Calculated properties

| Crystal | Space group | Case | Method | Remark | Magnetic moment [μ_B/atom] |
|---|---|---|---|---|---|
| Mo4W2Ti3C9 | R-3m | - | DFT-r2SCAN | - | 0.0 |
| ReMgLa2O6 | P21/c | - | DFT-r2SCAN | - | 0.0 |
| CaCs2SiTe4 | I-42m | - | r2SCAN+rVV10 | - | 0.0 |
| Sr2Rh4IrB4 | Fmmm | - | DFT-r2SCAN | - | 0.0 |
| Co3P | Pnma | - | DFT-r2SCAN | - | 0.9 |
| NbCrSe2O10 | P4 | - | DFT-PBEsol | - | 0.1 |
| CsAuO2 | I41/amd | - | DFT-r2SCAN | - | 0.0 |
| InSb2O4Cl | P4/mmm | - | DFT-r2SCAN | - | 0.0 |
| Ba2NaO | R-3m | - | r2SCAN+rVV10 | - | 0.1 |
| 1T-TaS2 | P-3m1 | - | vdW-DF-cx | - | 0.0 |
| Ge3Si2O9 | C2 | - | r2SCAN+rVV10 | - | 0.0 |
| MnS | Fm-3m | - | DFT-r2SCAN | not the ground state | 2.3 |
| EuSrLi2F6 | Fm-3m | - | DFT-r2SCAN | - | 0.7 |
| Hf2ScN | P63/mmc | - | DFT-r2SCAN | - | 0.0 |
| YNa3I6 | R-3 | - | DFT-PBE | - | 0.0 |
| La2PI2 | P-3m1 | - | vdW-DF3-opt2 | - | 0.0 |
| Rb3CN4Br | P1 | - | DFT-r2SCAN | - | 0.0 |
| Ga3Tl | Pmmn | - | DFT-r2SCAN | - | 0.0 |
| BiSbS2I2 | Pmn21 | - | r2SCAN+rVV10 | - | 0.0 |
| ZnNi4Mn2Ge | C2/m | -1.2% [001] uniaxial strain | DFT (LDA) | - | 1.0 |
| TlRbBr3 | C2/m | - | r2SCAN+rVV10 | - | 0.0 |
| MoLa2O6 | Ccce | - | DFT-PBE | - | 0.0 |
| MgGaCl3 | Pnma | - | DFT-r2SCAN | - | 0.0 |
| CsRbPo2O5 | Amm2 | - | DFT-r2SCAN | - | 0.0 |